Calculated properties

crystal	symmetry	functional	lowest optical phonon at the zone centre (negative if imaginary) [cm⁻¹]	mean linear thermal expansion coefficient at 300 K [10⁻⁶/K]	mean Grüneisen parameter at 300 K	heat capacity at constant pressure at 300 K [J/(mol K)]	entropy at 298.15 K [J/(mol K)]
SrIr$_{2}$As$_{2}$	I4/mmm, No. 139	r²SCAN	86.64	10.95	1.545	122.40	203.25